DFT results

Task: estimate the r2SCAN shifted to the HSE06 gap result for Tl2Ca2PuO6 [C2/m].
Answer: RI (long-wavelength limit) 2.14, electronic contribution to the dielectric constant 4.58, refractive index at 589 nm 2.23, long-wavelength refractive-index anisotropy 0.112, birefringence at a wavelength of 589 nm 0.130 and direct absorption onset at α = 1 μm⁻¹ 3.10 eV

Q: What does r2SCAN+rVV10 give for La$_{4}$GeTe$_{3}$ [I4/mmm]?
A: The plasma energy ħω_p is 3.47 eV, the RMS Fermi velocity is 5.86 ×10⁵ m/s, the ρ$_{0λ}$ product is 24.7 ×10⁻¹⁶ Ω m², the lowest Drude plasma frequency is 3.18 eV, the largest intraband plasma frequency is 3.60 eV and the resistivity scaling figure of merit ρλ for the best axis is 23.0 ×10⁻¹⁶ Ω m².